orthorhombic ordered Sc0.25Al0.75N in Amm2, #38 was studied in HSE06, where its conventional cell volume equals 182.1 Å³ and its number of atoms in the cell equals 16.
Within PBE0-1/3, tetragonal Zn2PBr in I-42d, #122 is found to have a conventional cell volume (Z = 4) of 381.1 Å³.
tetragonal Rh3CuCo4Hf8 in I4/mmm, #139 was studied in PBEsol, where its conventional cell volume (Z = 2) equals 507.8 Å³ and its volume per atom equals 15.87 Å³.
Nb3SnC in Cmcm was studied in r2SCAN, where its conventional cell volume equals 326.2 Å³ and its number of formula units Z equals 4.
cubic SrBaSi in F-43m, #216 was studied in r2SCAN, where its conventional cell volume (Z = 4) equals 481.6 Å³ and its volume per atom equals 40.13 Å³.
Within PBEsol, orthorhombic AlPdMg3 in Pmmn, #59 is found to have a conventional cell volume of 191.4 Å³ and a number of formula units Z of 2.
Within PBEsol, Y2Sc5InN8 in P4/mmm is found to have a conventional cell volume of 195.0 Å³ and a number of formula units Z of 1.
trigonal NiMnSeTe in P3m1, #156 was studied in PBE, where its conventional cell volume equals 75.36 Å³, its number of formula units Z equals 1 and its volume per atom equals 18.84 Å³.
triclinic NiBeF5 in P1, #1 was studied in r2SCAN+U, where its conventional cell volume (14 atoms) equals 142.5 Å³.
Within PBE+D3(BJ), GaSbSeTe2 in R3m is found to have a conventional cell volume (hexagonal axes, 15 atoms) of 405.5 Å³.
rhombohedral MgCaS2 in R-3m, #166 was studied in LDA, where its conventional cell volume (hexagonal axes) equals 230.1 Å³ and its number of atoms in the cell equals 12.
Within PET-MAD-S 1.6 (machine-learned potential), trigonal AlIn2P2As in P3m1, #156 is found to have a conventional cell volume (6 atoms) of 148.6 Å³ and a volume per atom of 24.76 Å³.